Computed values

crystal	symmetry	method	result
rocksalt rubidium fluoride	-	r²SCAN, with polar phonons by Feynman's polaron	electron large-polaron effective mass 1.500 m0
Zn3TeO6 (zinc orthotellurate)	R3	r²SCAN, with polar phonons by Feynman's polaron	electron large-polaron effective mass 0.336 m0
zincblende magnesium selenide	-	r²SCAN+rVV10	electron large-polaron effective mass 0.241 m0; m_pol* (large hole polaron) 1.988 m0; electron Fröhlich coupling constant α 0.70; large electron polaron binding energy 30.1 meV; Fröhlich hole–LO-phonon coupling constant α 1.82; Eb of the large hole polaron 79.8 meV
ilmenite-type sodium bismuthate	-	r²SCAN, with polar phonons by Feynman's polaron	electron large-polaron effective mass 0.515 m0
ZrO2	P42/nmc	r²SCAN, with polar phonons by Feynman's polaron	electron large-polaron effective mass 1.419 m0